Computed values

crystal & space group & functional & result \\
\hline
MnIrGe & P-62m & DFT (r2SCAN) & absolute local spin moment on Mn including SOC 3.85 μ_B \\
orthorhombic UCdCsTe$_{3}$ & Cmcm & r²SCAN+rVV10 & absolute local spin moment on U including SOC 2.72 μ_B; net spin magnetic moment including spin–orbit interaction 2.89 μB per formula unit \\
V6FeIr & Amm2 & DFT (r2SCAN) & absolute local spin moment on V including SOC 0.57 μ_B; absolute local spin moment on Fe including SOC 1.87 μ_B; net spin magnetic moment including spin–orbit interaction 0.80 μB per formula unit \\
monoclinic RhZnAc$_{2}$O$_{6}$ & P2$_{1}$/c & DFT (r2SCAN) & absolute local spin moment on Rh including SOC 0.51 μ_B \\